Computed values

Calculations on CaCu2O4 (space group I41/amd) (face: (0 0 1)) with PET-OMat, on slabs that it relaxed and DFT didn't yield an area-weighted surface energy ⟨γ⟩ from the Wulff construction (MLIP-relaxed slabs, no DFT relaxation) of 0.75 J/m², a surface area contribution of the main facet family to the equilibrium morphology (slabs optimised with an ML potential alone) of 32 %, a flatness of the Wulff construction from ML-relaxed slabs without DFT relaxation of 1.45, an elongation of the equilibrium crystal shape from slabs relaxed only with a machine-learning interatomic potential of 1, a Wulff shape sphericity from slabs relaxed only with a machine-learned potential of 0.93 and a {001} area fraction of the Wulff shape (slabs relaxed by MLIP only) of 1 %. With PET-OMat, on slabs that it relaxed and DFT didn't, we obtain for LiTa2CS2 (space group P-3m1) (face: (0 0 1)) an area-weighted surface energy ⟨γ⟩ from the Wulff construction (MLIP-relaxed slabs, no DFT relaxation) of 0.60 J/m², a surface area contribution of the main facet family to the equilibrium morphology (slabs optimised with an ML potential alone) of 70 %, a flatness of the Wulff construction from ML-relaxed slabs without DFT relaxation of 1.63, an elongation of the equilibrium crystal shape from slabs relaxed only with a machine-learning interatomic potential of 1, a Wulff shape sphericity from slabs relaxed only with a machine-learned potential of 0.82 and a {001} area fraction of the Wulff shape (slabs relaxed by MLIP only) of 29 %.